Simulation summary

A sheet of ZrPtS2Se2 (space group Pm) (1 layer) was studied in PBE+D3(BJ), where its energy of cleavage equals 0.50 J m-2.

The (001) surface of AcThB2C2 (space group C2/m) was studied in r2SCAN, where its workfunction equals 1.90 eV.

Within PBE+D3(BJ), SrZn$_2$Sb$_2$ (space group P$\bar{3}$m1) (remark: doubtful) is found to have a mean density of states in a window of roughly ±0.2 eV centred on E$_F$ of 0.040 states/eV per atom.

Fe$_4$BP (space group Pmn2$_1$) was studied in r2SCAN, where its cell volume per atom equals 10.2 Å^3/atom.

CdHgS$_2$ (space group P3m1) (-2.4% biaxial strain in the (10-10) plane) was studied in PBE, where its strain-induced change in total energy equals 7.187 meV/atom and its ⟨σ$_∥$⟩ (tension positive) equals -1.761 GPa.

Within optB88-vdW, Si$_3$CGe$_2$ (space group Cm) is found to have a mean density of states in a window of roughly ±0.4 eV centred on E$_F$ of 0.124 states/eV per atom.

hexagonal boron nitride was studied in r2SCAN+D4, where its ΔE$_f$ equals -1.40 eV per atom. Measurements on it find a formation enthalpy of -254.4 kJ/mol, or -1.318 eV/atom (hexagonal, 298 K).

Pb$_2$ZrTiO$_6$ (lead zirconate titanate 50/50) (space group I4mm) was studied in r2SCAN, where its ΔE$_f$ equals -2.61 eV per atom.

KLaO$_2$ (space group R$\bar{3}$m) was studied in PBEsol+D3(BJ) (remark: doubtful), where its hole effective mass (harmonic mean over directions) equals 1.473 m_0.

Within PBEsol+DMFT at 600 K, KCoO$_2$ (space group I$\bar{4}$2d) (double counting: following, kelvin: 600) is found to have a smaller of the magnetic-ion shares of the valence and conduction band edge states in DMFT, taken as 0 when no gap exists or a wide band sets it of 78 %.

Li$_7$N$_2$Cl (space group R$\bar{3}$m) was studied in an optimally tuned hybrid, where its theoretical VBM–CBM gap equals 3.07 eV.

AgTe$_3$ (space group P2$_1$/c) was studied in r2SCAN, where its ΔE$_f$ equals 0.05 eV per atom.